gallium rhodium oxide (GaRhO3) (C2/m, No. 12); hybrid DFT (HSE06); unit cell volume (20 atoms) 218.8 Å³
CuMn(BO3)2 (P-1, No. 2); DFT (r2SCAN); unit cell volume 86.70 Å³; number of formula units Z 1
Pb2Zr2N3F3 (Pmmm, No. 47); r²SCAN+rVV10; cell volume 149.1 Å³; number of formula units Z 1
Ge3SnSe2Te2 (P4/mmm, No. 123); DFT (PBEsol); unit cell volume 201.6 Å³; number of formula units Z 1; volume per atom 25.20 Å³
chervetite (Pb2V2O7); r²SCAN+U; conventional cell volume (Z = 4) 660.4 Å³
Rb2TiTeSe2 (Cmcm, No. 63); HSEsol; unit cell volume (Z = 4) 787.4 Å³
Ni3Ga (Pm-3m); PET-OMat-S (machine-learned potential); volume of the unit cell (4 atoms) 45.68 Å³; volume per atom 11.42 Å³
CeMn4Al8 intermetallic (I4/mmm, No. 139); DFT (r2SCAN); unit-cell volume 411.1 Å³; number of formula units Z 2
iridium selenide (Ir3Se8) (R-3, No. 148); DFT (PBEsol); unit cell volume (hexagonal axes) 633.4 Å³; number of atoms in the cell 33
MgCd2S2Se (I4mm, No. 107); DFT (r2SCAN); cell volume 245.5 Å³; number of formula units Z 2
Ga3SeS2 (Cmcm, No. 63); hybrid DFT (HSE06); unit cell volume (48 atoms) 1229 Å³
PbSi6 (R-3); DFT (r2SCAN); unit cell volume (hexagonal axes, 42 atoms) 934.1 Å³
Al4GaPAs4 (R3m); BEEF-vdW; volume of the unit cell (hexagonal axes) 694.6 Å³; number of atoms in the cell 30
Zr2GeSiO8 (P3); rigid-ion Morse (force field); unit cell volume 304.6 Å³; number of atoms in the cell 12; volume per atom 25.39 Å³
matlockite-type SrFCl; PET-MAD-S 1.6 (machine-learned potential); cell volume V (6 atoms) 119.2 Å³; volume per atom 19.86 Å³
iron silicide (FeSi3) (Fmmm, No. 69); DFT (r2SCAN); volume of the conventional unit cell 849.3 Å³; number of formula units Z 16
Li2Bi2SO3 (Imm2, No. 44); MACE-MPA-0+D3(BJ) (machine-learned potential); volume of the conventional unit cell 294.1 Å³; number of atoms in the cell 16; volume per atom 18.38 Å³
NbMoSSe3 (P3m1); PBE+D3(BJ); cell volume V 118.6 Å³; number of atoms in the cell 6; volume per atom 19.77 Å³
L12 Pd3Sn (Pm-3m, No. 221); PET-MAD-S 1.6 (machine-learned potential); volume of the conventional unit cell (4 atoms) 64.22 Å³
SiO2 (I-42d, No. 122); DFT (PBEsol); volume of the conventional unit cell (12 atoms) 182.2 Å³; volume per atom 15.19 Å³
TlAgHfTe3 (P21/m); DFT (r2SCAN); volume of the conventional unit cell (12 atoms) 367.4 Å³
indium gold bismuth antimonide (In3Au6BiSb2) (Cm, No. 8); DFT (PBEsol); cell volume (Z = 2) 552.8 Å³; volume per atom 23.03 Å³
lanthanum scandium indium nitride (LaSc4InN6) (C2/m, No. 12); MACE-MPA-0+D3(BJ) (machine-learned potential); unit cell volume (24 atoms) 301.5 Å³
MgLaTl intermetallic (P-62m, No. 189); DFT (PBEsol); cell volume V 248.8 Å³; number of formula units Z 3; volume per atom 27.64 Å³
cesium sodium indium hydride (Cs2NaInH6) (Fm-3m, No. 225); PBEsol+D3(BJ)-ATM; unit cell volume 631.8 Å³; number of formula units Z 4
zirconium tungsten silicide (ZrWSi) (P4/nmm, No. 129); DFT (r2SCAN); cell volume V 103.1 Å³; number of formula units Z 2
potassium niobium oxide (KNbO3) (Amm2, No. 38); DFT (r2SCAN); cell volume V 130.2 Å³; number of atoms in the cell 10
Pd2AgSn intermetallic (Fm-3m, No. 225); DFT (r2SCAN); cell volume V 268.4 Å³; number of formula units Z 4; volume per atom 16.77 Å³
Cs2CuGaCl6 (Imm2); r²SCAN+rVV10; unit-cell volume (Z = 2) 516.0 Å³
Ge3SiC (R3m, No. 160); DFT (PBEsol); cell volume (hexagonal axes, 30 atoms) 532.9 Å³
ScMn2Al4 intermetallic (I4/mmm, No. 139); r²SCAN+rVV10; volume of the unit cell 216.0 Å³; number of atoms in the cell 14
ZrMn2B2C (Cmmm, No. 65); DFT (PBE); volume of the conventional unit cell 120.2 Å³; number of atoms in the cell 12